We ran DFT-r2SCAN on CaLaCuS₃ (space group Pmmn) and found that its unit cell volume (12 atoms) is 264.5 Å³.
When cubic plumbous fluoride is calculated with DFT-r2SCAN, the conventional cell volume (12 atoms) is 207.4 Å³ and the volume per atom is 17.28 Å³.
When Cs₃ZnMn₂Cl₉ (space group R3m) is calculated with r2SCAN+U+rVV10, the cell volume (hexagonal axes) is 1206 Å³ and the number of formula units Z is 3.
When tristrontium tungstate (space group P2₁/c) is calculated with r2SCANh, the unit cell volume is 293.2 Å³, the number of atoms in the cell is 20 and the volume per atom is 14.66 Å³.
When BaCdSiS4 (space group Ama2) is calculated with DFT-PBEsol, the conventional cell volume (Z = 12) is 2129 Å³.
When CsYGa₄H₄ (space group P2/m) is calculated with PET-OMat-S (machine-learned potential), the cell volume is 168.1 Å³, the number of formula units Z is 1 and the volume per atom is 16.81 Å³.
We ran r2SCAN+rVV10 on Tl₂MgSn₂S₆ (space group C2/m) and found that its cell volume (22 atoms) is 544.1 Å³.
When YPdCd₄ (space group F4̄3m) is calculated with DFT-PBEsol (remark: doubtful: two programs disagree under PBEsol), the unit cell volume (24 atoms) is 491.9 Å³.
When YFeIn (space group C2/m) is calculated with DFT-r2SCAN, the conventional cell volume (Z = 4) is 261.6 Å³.
When BaMgTe₂ (space group Pnma) is calculated with r2SCAN+rVV10, the unit cell volume (Z = 4) is 580.2 Å³.
We ran revPBE on Cd₃HgO₄ (space group Pm3̄m) and found that its unit cell volume is 114.4 Å³ and its number of atoms in the cell is 8.
When NiCu (space group C2/m) is calculated with DFT-PBEsol, the volume of the unit cell (8 atoms) is 86.12 Å³.
When Sr₂NbO₄Cl (space group Pbcm) is calculated with DFT-r2SCAN, the unit cell volume is 603.5 Å³ and the number of atoms in the cell is 32.
When LiMnP (space group R-3m) is calculated with r2SCANh, the conventional cell volume (hexagonal axes, Z = 6) is 301.7 Å³.
When CaMgSe₂ (space group P3m1) is calculated with DFT-HSE06, the conventional cell volume (Z = 1) is 108.1 Å³.
When SmCoGe (space group Pnma) is calculated with MACE-MPA-0 (machine-learned potential), the cell volume is 218.2 Å³ and the number of formula units Z is 4.